DFT results

1. Ti5Rh3 (P4/mmm): PET-OMat-S (machine-learned potential) volume 15.3 Å³ per atom
2. Mn4Fe10Si4Bi5 (Cmmm): DFT-r2SCAN bulk modulus 73 GPa
3. Co3Ga2Ge2 (Immm): DFT-r2SCAN ε_2^inter(0.5 eV) 24, ε_2^inter(0.75 eV) 16, ε_2^inter(1 eV) 13, ε_2^inter(1.25 eV) 17, ε_2^inter(1.5 eV) 17, ε_2^inter(2 eV) 16
4. Mg8V5O16 (P-1): r2SCAN+U mass density 3.95 g/cm^3, E_compound − E_competing phases 67 meV/atom